| Formula | Theory | CBM of the film relative to the substrate [eV] |
|---|---|---|
| R3m GeTe(11-20)/P-3m1 CaMg2As2(10-11) heterostructure | r2SCAN+rVV10 with HSE06 band edges | -1.23 |